First-principles data

Task: estimate the DFT-r2SCAN result for V5InC2 in Immm.
Answer: unit cell volume (16 atoms) 192.3 Å³

Q: What does DFT-HSE06 give for Ag4Co3Sr2 in Fmmm, #69 (remark: not the ground state; doubtful)?
A: The unit cell volume is 743.3 Å³, the number of atoms in the cell is 36 and the volume per atom is 20.65 Å³.

Task: estimate the r2SCAN+D3(BJ) result for Sn2SSe3 in P21/m, #11.
Answer: unit cell volume 307.0 Å³ and number of formula units Z 2

Task: estimate the PET-OMat-S (machine-learned potential) result for Ir6Sc2B in Fm-3m, #225.
Answer: unit cell volume (Z = 4) 524.2 Å³

Task: estimate the DFT-PBE result for RbCs in P4/mmm, #123.
Answer: unit cell volume 206.2 Å³ and number of formula units Z 1

Task: estimate the DFT-HSE06 result for CaNa4P14 in R-3, #148.
Answer: unit cell volume (hexagonal axes, Z = 3) 1533 Å³

Q: What does WC give for L12-ordered Au3Ag?
A: The unit cell volume (4 atoms) is 67.99 Å³ and the volume per atom is 17.00 Å³.

Task: estimate the DFT-r2SCAN result for MgTi2Au in Pmmm.
Answer: unit cell volume 551.0 Å³ and number of formula units Z 8

Q: What does DFT-HSE06 give for TlDyO2 in R-3m?
A: The unit cell volume (hexagonal axes, Z = 3) is 203.2 Å³ and the volume per atom is 16.93 Å³.

Task: estimate the DFT-r2SCAN result for Be2Pd2Ca in I4/mmm, #139.
Answer: unit cell volume 157.9 Å³, number of atoms in the cell 10 and volume per atom 15.79 Å³

Q: What does MACE-MPA-0 (machine-learned potential) give for In4PdNi in P4/mmm, #123?
A: The unit cell volume (Z = 1) is 128.9 Å³ and the volume per atom is 21.48 Å³.

Q: What does MS1 give for Ga2Hf3 in P4/mbm, #127?
A: The unit cell volume (10 atoms) is 188.6 Å³.

Q: What does DFT-r2SCAN give for In2Cu5ZnCa4 in Amm2, #38?
A: The unit cell volume is 468.1 Å³ and the number of formula units Z is 2.

Q: What does r2SCAN+D3(BJ) give for W4S4TeSe3 in Cm?
A: The unit cell volume is 475.2 Å³ and the number of formula units Z is 2.

Q: What does PBEsol+SOC give for PdCaH6 in R-3m, #166?
A: The unit cell volume (hexagonal axes, Z = 3) is 210.4 Å³ and the volume per atom is 8.766 Å³.

Q: What does rigid-ion Morse (force field) give for ScAlO3 (scandium aluminate) in Cm, #8?
A: The unit cell volume is 223.5 Å³, the number of atoms in the cell is 20 and the volume per atom is 11.17 Å³.

Q: What does PET-OMat-S (machine-learned potential) give for ZrAg3Se4 in Pmm2, #25?
A: The unit cell volume (Z = 1) is 224.0 Å³ and the volume per atom is 28.00 Å³.

Task: estimate the DFT-PBEsol result for Ga3Ru2Ca in Cmcm, #63.
Answer: unit cell volume (24 atoms) 426.1 Å³

Task: estimate the DFT-r2SCAN result for Zr6RuRh in I4/mmm.
Answer: unit cell volume 322.6 Å³ and number of atoms in the cell 16

Task: estimate the r2SCAN+rVV10 result for OsPdS3 in P-1, #2.
Answer: unit cell volume 1350 Å³ and number of atoms in the cell 80

Q: What does PBE0 give for HoCoO3 (holmium cobaltite) in Pnma, #62?
A: The unit cell volume is 200.6 Å³, the number of formula units Z is 4 and the volume per atom is 10.03 Å³.

Q: What does DFT-r2SCAN give for KTmAgO2 in R3m?
A: The unit cell volume (hexagonal axes, Z = 3) is 273.4 Å³ and the volume per atom is 18.23 Å³.

Q: What does DFT-r2SCAN give for NbVC in P3m1?
A: The unit cell volume (Z = 1) is 37.50 Å³.

Task: estimate the DFT-r2SCAN result for D019 InTi3.
Answer: unit cell volume 143.8 Å³ and number of formula units Z 2

Task: estimate the DFT-PBEsol result for CuWTi2 in P4/mmm, #123.
Answer: unit cell volume (4 atoms) 59.30 Å³

Task: estimate the rev-vdW-DF2 result for ZrCuAl in P-6m2.
Answer: unit cell volume 100.8 Å³ and number of atoms in the cell 6

Task: estimate the DFT-r2SCAN result for ZnRuNiSc in Pmmm, #47.
Answer: unit cell volume 56.00 Å³ and number of atoms in the cell 4

Q: What does DFT-r2SCAN give for Mn6Ge2N in P-4m2, #115?
A: The unit cell volume (9 atoms) is 123.3 Å³.

Task: estimate the rSCAN result for TiRh2Ge in Fm-3m, #225.
Answer: unit cell volume 228.0 Å³ and number of atoms in the cell 16

Q: What does r2SCAN+D4 give for TmOI in P4/nmm?
A: The unit cell volume (Z = 2) is 138.2 Å³ and the volume per atom is 23.03 Å³.

Q: What does PET-OMat-S+D3(BJ) (machine-learned potential) give for CS2 in Pnma?
A: The unit cell volume is 310.9 Å³ and the number of formula units Z is 4.

Task: estimate the r2SCAN+U result for InMnZn2CuO5 in R3m, #160.
Answer: unit cell volume (hexagonal axes) 384.6 Å³ and number of atoms in the cell 30